Simulation summary

CsLaI4 (space group #36)
functional: r2SCAN+rVV10
mean Bader basin volume (Cs): 41.6 Å³
mean Bader basin volume (La): 23.2 Å³
mean Bader basin volume (I): 55.6 Å³

Ge2SbS3 (space group P21/m), at 300 K
functional: r2SCAN+rVV10
median speed (heat carriers along the best direction): 1.8 km/s
median lifetime (heat carriers along the best direction): 4.2 ps

Tl5InO4 (space group #12)
functional: r2SCAN+rVV10
mean Bader basin volume (Tl): 27.0 Å³
mean Bader basin volume (In): 11.9 Å³
mean Bader basin volume (O): 13.0 Å³

ScNi15Ge4 (space group #123)
functional: DFT-r2SCAN
site moments (Sc): -0.04 μB